First-principles data

Formula & Case & Functional & Surface energy [J/m2] \\
\hline
gamma-Ti$_3$O$_5$(310) surface & - & r2SCAN+rVV10 & 1.43 \\
2H-MoSe$_2$(0001) surface & terminated by Se over Mo & r2SCAN+rVV10 & 0.18 \\